Ca(OH)Cl (space group P63mc), S on Cl's site, in the growth that favours it most by r2SCAN with HSE06 band edges (remark: further charges may be stable) → formation energy (charge 0, Fermi level at VBM) 1.92 eV, formation energy (charge -1, Fermi level at VBM) 4.56 eV